At the r2SCAN meta-GGA level, Al₃PdO₆H₂ (P-3m1) (remark: the magnetic order is undecided) shows a net moment per formula unit of 0.1 μB.
At the HSE06+D3 level, As4Se3S3 (Pmc21) shows a net moment per formula unit of 0.00 μB.
According to r2SCAN+U, potassium trifluorochromate(II) (P4/mmm) has a net moment per formula unit of 0.00 μB.
At the r2SCAN+rVV10 level, ScNdSb (I4/mmm) (remark: 4f moments left out) shows a net moment per formula unit of 0.00 μB.
According to r2SCAN meta-GGA, PtMoS₃Se (Pm) has a net moment per formula unit of 0.03 μB.
According to GGA-PBE, WVSSe₃ (P3m1) (remark: another spin order may be lower) has a net moment per formula unit of 0.87 μB.
According to r2SCAN meta-GGA, Ga4Al12As15Te (I-43m) has a net moment per formula unit of 0.00 μB.
According to HSE06 hybrid DFT, NaMnSb2 (P4/nmm) has a net moment per formula unit of 0.00 μB.
According to HSE06 hybrid DFT, L10 FeCo has a net moment per formula unit of 1.82 μB.
At the r2SCAN meta-GGA level, Fe₂SrSe₆ (P-31m) (remark: another spin order may be lower) shows a net moment per formula unit of 5.03 μB.
According to GGA-PBE, AgLi₃S₂ (Ibam) has a net moment per formula unit of 0.00 μB.
According to rVV10, ReVS2Se2 (P-6m2) has a net moment per formula unit of 0.26 μB.
According to r2SCAN+rVV10, WCu3As4 (Cmc21) has a net moment per formula unit of 0.00 μB.
According to r2SCAN+rVV10, Cd2SF2 (P42/nmc) has a net moment per formula unit of 0.00 μB.
At the r2SCAN meta-GGA level, TlBiSe2 (R-3m) shows a net moment per formula unit of 0.00 μB.
According to r2SCAN+rVV10, Ir₂SbS₃ (P2₁) (remark: the magnetic order is undecided) has a net moment per formula unit of 0.45 μB.